First-principles data

Q: What does LDA+SOC give for AlB2As3 (I-4m2) (at 10 GPa)?
A: The theoretical band gap is 0.29 eV.

Q: What does r²SCAN give for CaHfV2O8 (No. 119)?
A: The highest polar longitudinal frequency is 981 cm-1.